formula, symmetry, functional, result
BaNiGe, "Pnma, no. 62", DFT (r2SCAN), unit cell volume 302.5 Å³; number of atoms in the cell 12; volume per atom 25.21 Å³
defect chalcopyrite CdGa₂Se₄, "I4̄, no. 82", r2SCAN+rVV10, volume of the conventional unit cell 357.1 Å³; number of formula units Z 2; volume per atom 25.51 Å³
NbWRu₂Ni₄Si₁₀, "C2, no. 5", DFT (r2SCAN), unit cell volume (36 atoms) 514.8 Å³
Ti₅Si₃C, "P6₃/mcm, no. 193", DFT (r2SCAN), volume of the unit cell (18 atoms) 247.9 Å³; volume per atom 13.77 Å³
CaCl2-type CaBr2, Pnnm, rev-vdW-DF2, unit cell volume 193.3 Å³; number of formula units Z 2
Zr₂V₃Ir, "R3̄m, no. 166", hybrid DFT (HSE06), "unit cell volume (hexagonal axes, Z = 3) 293.6 Å³; volume per atom 16.31 Å³"
Y3BiO4Se2, Amm2, MACE-MPA-0 (machine-learned potential), volume of the conventional unit cell (20 atoms) 365.1 Å³
YCuTeS, "P2₁/c, no. 14", r2SCAN+D4, unit cell volume 342.7 Å³; number of atoms in the cell 16
MgAu₂SnS₄, "P4̄2m, no. 111", DFT (PBEsol), conventional cell volume 183.7 Å³; number of formula units Z 1; volume per atom 22.96 Å³
CuAu3In8, Pm-3m, DFT (PBEsol), volume of the conventional unit cell 270.2 Å³; number of atoms in the cell 12; volume per atom 22.52 Å³
Ta2VMoC4, P63/mmc, DFT (r2SCAN), volume of the conventional unit cell 166.7 Å³; number of atoms in the cell 16
gamma''-FeN, -, TM, volume of the unit cell 74.51 Å³; number of formula units Z 4